First-principles data

Calculations on monoclinic K2Na4Ge2O7 (#4) with DFT-r2SCAN yield a minimum Ge–O interatomic distance of 1.74 Å, a minimum Na–O interatomic distance of 2.21 Å and a minimum K–O interatomic distance of 2.65 Å.

With DFT-r2SCAN, we obtain for orthorhombic Sr2LaCu2GaO7 (#46) a minimum Ga–O interatomic distance of 1.83 Å, a minimum Cu–O interatomic distance of 1.95 Å, a minimum Sr–O interatomic distance of 2.47 Å and a minimum La–O interatomic distance of 2.49 Å.

Calculations on BaCuCm2O5 (P4/mbm) with r2SCAN+U yield a minimum Cu–O interatomic distance of 1.94 Å, a shortest Cm–O bond length of 2.30 Å and a minimum Ba–O interatomic distance of 2.91 Å.

With r2SCAN+U, we obtain for tetragonal Na2SrCoO4 (#82) a minimum Co–O interatomic distance of 1.78 Å, a minimum Na–O interatomic distance of 2.28 Å and a minimum Sr–O interatomic distance of 2.54 Å.